First-principles data

Task: estimate the MACE-MPA-0+D3(BJ) (machine-learned potential) result for a nanosheet of rhombohedral BiSbSTe$_2$ (R3m) (thickness of 2 layers).
Answer: energy of cleavage 0.4 J m⁻²